Calculated properties

| Formula | Space group | Theory | Remark | Result |
|---|---|---|---|---|
| A15 Mo₃Ir | - | r2SCAN | - | conventional cell volume (8 atoms) 123.1 Å³ |
| CsCl-type zirconium cobalt | - | MACE-MPA-0 (machine-learned potential) | not the ground state | conventional cell volume 32.57 Å³; number of formula units Z 1 |
| Pb₄SSe₂Te | P4/mmm | SG4 | - | conventional cell volume 230.8 Å³; number of formula units Z 1 |
| Sc₂NbB₆ | P6/mmm | LDA | - | conventional cell volume (9 atoms) 82.67 Å³ |
| Zr₂Nb₂AlGa | P4/nmm | MACE-MPA-0 (machine-learned potential) | - | conventional cell volume 234.0 Å³; number of atoms in the cell 12 |
| Zr₂NbMo₃ | R3̄m | r2SCAN | - | conventional cell volume (hexagonal axes, Z = 3) 336.7 Å³; volume per atom 18.71 Å³ |
| Ba₃Sr₂Ge₃ | P1 | r2SCAN | - | conventional cell volume 576.2 Å³; number of formula units Z 2 |
| Li4Fe2Ti2O9 | Cmmm | r2SCAN+U | - | conventional cell volume (34 atoms) 334.9 Å³ |
| V₄SnC₂Se | P6̄m2 | PBEsol | - | conventional cell volume (Z = 1) 99.99 Å³ |
| HoPaO₄ | I4₁/amd | r2SCAN | - | conventional cell volume 305.3 Å³; number of atoms in the cell 24 |
| HgAl₂O₄ | Fd3̄m | r2SCAN+rVV10 | - | conventional cell volume (56 atoms) 600.9 Å³ |
| KLi2VO4 | I-42m | PBEsol | - | conventional cell volume (Z = 2) 197.3 Å³; volume per atom 12.33 Å³ |
| Tb2Ni2Ir2As3 | I-4m2 | r2SCAN | - | conventional cell volume 310.7 Å³; number of atoms in the cell 18 |
| K₄PbCTe | R3m | r2SCAN | - | conventional cell volume (hexagonal axes) 900.9 Å³; number of formula units Z 3 |
| GePbCSn | R3m | LDA | - | conventional cell volume (hexagonal axes) 279.4 Å³; number of formula units Z 3 |
| Al₅P₄As | I4̄ | PET-OMat-S (machine-learned potential) | - | conventional cell volume 427.5 Å³; number of formula units Z 2 |
| MnGaS₂I | P2/m | PBEsol | - | conventional cell volume 117.4 Å³; number of atoms in the cell 5 |
| PbCaZnS₃ | Cmcm | SevenNet-0 (machine-learned potential) | - | conventional cell volume 573.1 Å³; number of atoms in the cell 24 |
| RbZn2BO3Cl2 | R32 | SevenNet-0 (machine-learned potential) | - | conventional cell volume (hexagonal axes, 27 atoms) 607.8 Å³ |
| NdMg5Sb4 | P-3m1 | r2SCAN+rVV10 | - | conventional cell volume 269.9 Å³; number of atoms in the cell 10 |
| TaRu₃ | Pm3̄m | r2SCAN | - | conventional cell volume (Z = 1) 58.28 Å³; volume per atom 14.57 Å³ |
| B₃AlN₂As₂ | Cm | PBEsol | - | conventional cell volume (16 atoms) 174.2 Å³ |
| B₂NAs | P4̄m2 | PET-OMat-S (machine-learned potential) | - | conventional cell volume 38.96 Å³; number of formula units Z 1 |
| Mg₈V₅O₁₆ | P1 | r2SCAN+U | - | conventional cell volume (29 atoms) 294.1 Å³ |
| V₂Ir₃In | P4/mmm | mBEEF | - | conventional cell volume 85.88 Å³; number of formula units Z 1; volume per atom 14.31 Å³ |
| InGa₂AlSb₄ | P4̄2m | r2SCAN | - | conventional cell volume 244.1 Å³; number of formula units Z 1 |
| lutetium(III) telluride | R3̄m | r2SCAN+rVV10 | - | conventional cell volume (hexagonal axes) 491.2 Å³; number of formula units Z 3 |
| V₂PdAgS₄ | P3̄m1 | r2SCAN | - | conventional cell volume (Z = 1) 132.0 Å³ |
| TaTiHfNb₃Si₄ | Pm | PBEsol | - | conventional cell volume (10 atoms) 157.1 Å³; volume per atom 15.71 Å³ |
| YScSi | I4/mmm | r2SCAN | - | conventional cell volume 274.8 Å³; number of formula units Z 4; volume per atom 22.90 Å³ |
| C₁₂H₁₃N₃O | P1̄ | r2SCAN+rVV10 | - | conventional cell volume 516.8 Å³; number of atoms in the cell 58 |
| In₂AsPS₆ | Imm2 | HSE06 | - | conventional cell volume (20 atoms) 536.5 Å³ |